{"compound": "BaY2O3", "space_group": "C2/m", "method": "optPBE-vdW", "conventional cell volume (Z = 2) [Å³]": 194.7}
{"compound": "PbCdSn2Te3Se", "space_group": "Pmmm", "method": "PBEsol", "conventional cell volume (8 atoms) [Å³]": 236.0}
{"compound": "Na3CaTbMo4O16", "space_group": "P-1", "method": "r2SCAN", "conventional cell volume [Å³]": 750.0, "number of atoms in the cell": 50, "volume per atom [Å³]": 15.00}
{"compound": "PdPt2NiGe2", "space_group": "P3m1", "method": "MACE-MPA-0 (machine-learned potential)", "conventional cell volume (Z = 1) [Å³]": 91.58}
{"compound": "La3Po4", "space_group": "I-43d", "method": "r2SCAN", "conventional cell volume [Å³]": 988.4, "number of formula units Z": 4}
{"compound": "TiIn", "space_group": "P4/mmm", "method": "rSCAN", "conventional cell volume (2 atoms) [Å³]": 37.63}
{"compound": "C8H18N2O4", "space_group": "C2/m", "method": "r2SCAN+rVV10", "conventional cell volume [Å³]": 505.0, "number of formula units Z": 2, "volume per atom [Å³]": 7.890}
{"compound": "IrCo3Ag", "space_group": "R3m", "method": "PBEsol", "conventional cell volume (hexagonal axes) [Å³]": 189.2, "number of atoms in the cell": 15}